Experimental results

composition & method & volume of the conventional unit cell [Å³] \\
\hline
Y2C3 (Pu2C3 type, cubic, I-43d, 40 atoms per cell) & experiment & 554.2 \\